When Li4RaSb2 (R-3m) is calculated with PBEsol, the volume of the conventional unit cell (hexagonal axes, Z = 3) is 521.5 Å³ and the volume per atom is 24.83 Å³. We ran PBEsol on In6P3SbAs2 (P31m) and found that its volume of the conventional unit cell (12 atoms) is 332.6 Å³. We ran revPBE on anatase-type stannic oxide and found that its volume of the conventional unit cell is 171.8 Å³ and its number of atoms in the cell is 12. We ran LDA on LiGaSSe (P3m1) and found that its volume of the conventional unit cell (8 atoms) is 158.9 Å³. When CuPuBr6 (C2/m) is calculated with r²SCAN+U+rVV10, the volume of the conventional unit cell (Z = 2) is 486.6 Å³ and the volume per atom is 30.41 Å³. We ran PBEsol on D022-ordered Ni3Cr (remark: not the ground state) and found that its volume of the conventional unit cell is 84.18 Å³ and its number of formula units Z is 2. We ran PET-OMat-S (machine-learned potential) on Ca2MgPt2 (Immm) and found that its volume of the conventional unit cell (10 atoms) is 224.3 Å³ and its volume per atom is 22.43 Å³. We ran PBE on rhombohedral BFO (R3c) and found that its volume of the conventional unit cell (hexagonal axes) is 383.1 Å³, its number of atoms in the cell is 30 and its volume per atom is 12.77 Å³.